DFT results

[SevenNet-0 (machine-learned potential)] PdRb2O2 in Immm: cell volume (Z = 2) = 191.8 Å³, volume per atom = 19.18 Å³
[PET-OMAD-S (machine-learned potential)] Ag9Sn5 in P3m1: cell volume (Z = 1) = 281.2 Å³
[hybrid DFT (HSE06)] Ta2Sr3O8 in C2/c: cell volume (Z = 4) = 796.1 Å³
[rigid-ion Morse (force field)] cubic strontium zirconate in Pm-3m: cell volume = 71.92 Å³, number of formula units Z = 1
[DFT-PBE] GeSi5N8 in Pm: cell volume (14 atoms) = 153.2 Å³, volume per atom = 10.94 Å³
[r²SCAN+U] CoCsO2 in C2: cell volume = 288.8 Å³, number of atoms in the cell = 16, volume per atom = 18.05 Å³
[DFT (r2SCAN)] TcBaO3 in Pm-3m: cell volume = 65.85 Å³, number of atoms in the cell = 5
[DFT (LDA)] Ca2PdZn3 in R-3m: cell volume (hexagonal axes, 18 atoms) = 320.8 Å³
[DFT (r2SCAN)] Ga2CuTe4 in P-42m: cell volume = 206.6 Å³, number of formula units Z = 1, volume per atom = 29.51 Å³
[DFT (r2SCAN)] InAu6Sr2 in Fm-3m: cell volume = 861.1 Å³, number of atoms in the cell = 36
[DFT-PBEsol] AlZn2V in P4/mmm: cell volume (4 atoms) = 54.20 Å³
[DFT-PBE] Fe2LaSi2 in I4/mmm: cell volume (10 atoms) = 164.2 Å³
[DFT (r2SCAN)] LiIn2SbS2 in I-4m2: cell volume (Z = 2) = 317.6 Å³
[DFT (r2SCAN)] NiWSi in Pnma: cell volume = 150.4 Å³, number of formula units Z = 4
[DFT (r2SCAN)] Mg4S2SeTe in Cm: cell volume (16 atoms) = 417.2 Å³, volume per atom = 26.07 Å³
[DFT-PBEsol] aluminum in Fm-3m: cell volume (4 atoms) = 64.66 Å³
[DFT (r2SCAN)] lithium aluminum telluride in P3m1: cell volume (Z = 1) = 106.4 Å³
[DFT (LDA)] TeSe2 in P1: cell volume = 75.35 Å³, number of atoms in the cell = 3
[DFT (LDA)] lead metagermanate in Cm: cell volume (Z = 4) = 286.2 Å³
[CHGNet 0.3.0 (machine-learned potential)] cubic BaF2 in Fm-3m: cell volume (12 atoms) = 246.7 Å³
[r²SCANh] In4GeS4 in Pa-3: cell volume (Z = 8) = 1851 Å³
[DFT (LDA)] MgZrPtAg in F-43m: cell volume = 275.1 Å³, number of atoms in the cell = 16
[DFT (r2SCAN)] Pd8GeP2 in C2/m: cell volume = 322.1 Å³, number of atoms in the cell = 22, volume per atom = 14.64 Å³
[optB86b-vdW] Ru2LaP2 in I4/mmm: cell volume (10 atoms) = 174.5 Å³